Simulation summary

Y₂ZnSe₄ in No. 227; r2SCAN+SOC (remark: The undoped crystal's own electrons and holes change the coefficient by 10 μV/K or more up to 10¹⁸ per cm³ at 600 K and up to 10¹⁹ at 900 K, and the second set's often at heavier doping and lower temperature too. Those values, of which some even have their sign reversed, hang on the gap, and on giving electrons and holes the same relaxation time. r2SCAN usually makes a gap too narrow. HSE06 gives these bands a gap of 0.91 eV); 300 K conductivity-to-relaxation-time ratio (undoped) 7.4e-05 ×10¹⁸ per Ω m s; 600 K conductivity-to-relaxation-time ratio (undoped) 0.028 ×10¹⁸ per Ω m s; 900 K conductivity-to-relaxation-time ratio (undoped) 0.25 ×10¹⁸ per Ω m s
alpha-plumbous oxide; HSE06+SOC; 900 K conductivity-to-relaxation-time ratio (undoped) 0.00011 ×10¹⁸ per Ω m s
AgCuIn₂Te₄ in No. 121; HSE06+SOC; 300 K conductivity-to-relaxation-time ratio (undoped) 3.7e-05 ×10¹⁸ per Ω m s; 600 K conductivity-to-relaxation-time ratio (undoped) 0.017 ×10¹⁸ per Ω m s; 900 K conductivity-to-relaxation-time ratio (undoped) 0.17 ×10¹⁸ per Ω m s
AsSe₂ in No. 12; r2SCAN+SOC (remark: The undoped crystal's own electrons and holes change the coefficient by 10 μV/K or more up to 10¹⁹ per cm³ at 900 K, and the second set's often at heavier doping and lower temperature too. Those values hang on the gap, and on giving electrons and holes the same relaxation time. r2SCAN usually makes a gap too narrow. HSE06 gives these bands a gap of 1.08 eV); intrinsic conductivity per unit relaxation time (σ/τ) along the best-conducting principal axis at T = 600 K 0.015 ×10¹⁸ per Ω m s; intrinsic conductivity per unit relaxation time (σ/τ) along the best-conducting principal axis at T = 900 K 0.29 ×10¹⁸ per Ω m s; second-highest principal conductivity over scattering time at 600 K without doping 0.0078 ×10¹⁸ per Ω m s; second-highest principal conductivity over scattering time at 900 K without doping 0.15 ×10¹⁸ per Ω m s; lowest principal conductivity over scattering time at 600 K without doping 0.0023 ×10¹⁸ per Ω m s; lowest principal conductivity over scattering time at 900 K without doping 0.051 ×10¹⁸ per Ω m s
ordered In₀.₅GaAl₀.₅S₃ in No. 15; r2SCAN+SOC; intrinsic conductivity per unit relaxation time (σ/τ) along the best-conducting principal axis at T = 900 K 0.00029 ×10¹⁸ per Ω m s; second-highest principal conductivity over scattering time at 900 K without doping 0.00024 ×10¹⁸ per Ω m s; lowest principal conductivity over scattering time at 900 K without doping 0.00019 ×10¹⁸ per Ω m s
ReGaSi in No. 129; HSE06+SOC; 300 K conductivity-to-relaxation-time ratio (undoped) 1.6e-05 ×10¹⁸ per Ω m s; 600 K conductivity-to-relaxation-time ratio (undoped) 0.021 ×10¹⁸ per Ω m s; 900 K conductivity-to-relaxation-time ratio (undoped) 0.28 ×10¹⁸ per Ω m s
PdPtS₂ in No. 47; HSE06+SOC; 600 K conductivity-to-relaxation-time ratio (undoped) 0.00064 ×10¹⁸ per Ω m s; 900 K conductivity-to-relaxation-time ratio (undoped) 0.031 ×10¹⁸ per Ω m s
AuInS₂ in No. 194; r2SCAN+SOC (remark: The undoped crystal's own electrons and holes change the coefficient by 10 μV/K or more up to 10¹⁸ per cm³ at 900 K, and the second set's often at heavier doping and lower temperature too. Those values hang on the gap, and on giving electrons and holes the same relaxation time. r2SCAN usually makes a gap too narrow. HSE06 gives these bands a gap of 1.82 eV); 900 K conductivity-to-relaxation-time ratio (undoped) 0.0065 ×10¹⁸ per Ω m s